{"formula": "R-3m Sr3P2O8(0001) on P42/mnm MgF2(101)", "xc": "r2SCAN+rVV10", "interfacial work of separation [J/m^2]": 0.545, "shortest film–substrate distance [Å]": 2.56, "dipole potential step across the interface [eV]": -0.435}
{"formula": "R-3 CaSnF6(01-12) on P21 HfZrO4(102) [ferroelectric hafnia (210)]", "xc": "r2SCAN+rVV10", "interfacial work of separation [J/m^2]": 1.02, "shortest film–substrate distance [Å]": 2.10, "dipole potential step across the interface [eV]": 0.00}
{"formula": "Fm-3m NaCl(100) on F-43m AgI(110)", "xc": "r2SCAN+rVV10", "interfacial work of separation [J/m^2]": 0.135, "shortest film–substrate distance [Å]": 3.31, "dipole potential step across the interface [eV]": 0.252}
{"formula": "film of Zr3GeO8(101) on BiTaO4(010)", "xc": "r2SCAN+rVV10", "interfacial work of separation [J/m^2]": 1.26, "shortest film–substrate distance [Å]": 2.07, "dipole potential step across the interface [eV]": 0.79}
{"formula": "film of Ti(0001) on TaBO4(110)", "xc": "r2SCAN+rVV10", "remark": "this method failed a lab check: work of separation", "interfacial work of separation [J/m^2]": 3.34}
{"formula": "film of MoSi2(101) on Sb2Te3(0001)", "xc": "r2SCAN+rVV10", "remark": "this method failed a lab check: work of separation", "interfacial work of separation [J/m^2]": 0.81}
{"formula": "film of ZrC(100) on ZrN(100)", "xc": "r2SCAN+rVV10", "interfacial work of separation [J/m^2]": 4.13, "shortest film–substrate distance [Å]": 2.26, "contact potential across the interface [eV]": 1.74}
{"formula": "film of TeO2(110) on AlP(111)A", "xc": "r2SCAN+rVV10", "interfacial work of separation [J/m^2]": 1.34, "shortest film–substrate distance [Å]": 1.70, "dipole potential step across the interface [eV]": -0.50}